Simulation summary

TiNbAl2 in P4/mmm, 2 + 2 superlattice | PET-OMat-S (machine-learned potential) | VRH shear modulus G: 52.06 GPa | aggregate Young's modulus Y (VRH): 137.3 GPa | second-order elastic constant C11: 242.8 GPa | second-order elastic constant C12: 47.82 GPa | second-order elastic constant C13: 99.69 GPa | second-order elastic constant C33: 158.0 GPa
Cd2Be2SeTe3 in P3m1 | PET-OMat-S (machine-learned potential) | VRH shear modulus G: 17.09 GPa | aggregate Young's modulus Y (VRH): 45.38 GPa | second-order elastic constant C11: 59.28 GPa | second-order elastic constant C12: 34.58 GPa | second-order elastic constant C13: 27.82 GPa | second-order elastic constant C33: 103.2 GPa
Pb3STe2 in P-3m1 | PET-OMat-S (machine-learned potential) | VRH shear modulus G: 19.41 GPa | aggregate Young's modulus Y (VRH): 50.18 GPa | Poisson's ratio (Voigt–Reuss–Hill average): 0.292 | longitudinal sound velocity vl (polycrystalline): 2.921 km/s | transverse acoustic velocity vT in polycrystalline form: 1.583 km/s | Debye temperature from elastic constants: 164.8 K
C54 RuAl2 | r2SCAN | VRH shear modulus G: 115.7 GPa | aggregate Young's modulus Y (VRH): 287.5 GPa | relative energy vs. the I4/mmm polymorph: -19.72 meV atom⁻¹ | Poisson's ratio (Voigt–Reuss–Hill average): 0.242 | longitudinal sound velocity vl (polycrystalline): 7.377 km/s
orthorhombic Sr2Mg2HfScPt4 in C222, #21 | MACE-MPA-0 (machine-learned potential) | VRH shear modulus G: 24.65 GPa | aggregate Young's modulus Y (VRH): 66.06 GPa | max. Γ phonon freq. (computed cell): 267.9 cm⁻¹ | mixing enthalpy with respect to I-4m2 SrMgScPt2 and I-4m2 SrMgHfPt2: -1.193 meV atom⁻¹ | Poisson's ratio (Voigt–Reuss–Hill average): 0.340 | longitudinal sound velocity vl (polycrystalline): 3.391 km/s
cubic Ca5Mg3Si4 in P-43m, #215 | PET-OMAD-S (machine-learned potential) | VRH shear modulus G: 25.65 GPa | aggregate Young's modulus Y (VRH): 63.60 GPa | max. Γ phonon freq. (computed cell): 282.5 cm⁻¹ | mixing enthalpy with respect to Fm-3m Mg2Si and Fm-3m Ca2Si: -12.07 meV atom⁻¹ | Poisson's ratio (Voigt–Reuss–Hill average): 0.239 | longitudinal sound velocity vl (polycrystalline): 6.059 km/s
cubic MgRh2S4 in Fd-3m, #227, on the lattice of MnRh2S4 | vdW-DF2 | VRH shear modulus G: 33.35 GPa | aggregate Young's modulus Y (VRH): 89.95 GPa | second-order elastic constant C11: 129.6 GPa | second-order elastic constant C12: 83.61 GPa | second-order elastic constant C44: 42.81 GPa
ZrCd2Sb in I-4m2 | PET-OMAD-S (machine-learned potential) | VRH shear modulus G: 39.59 GPa | aggregate Young's modulus Y (VRH): 103.0 GPa | second-order elastic constant C11: 114.3 GPa | second-order elastic constant C12: 79.41 GPa | second-order elastic constant C13: 63.05 GPa | second-order elastic constant C33: 137.8 GPa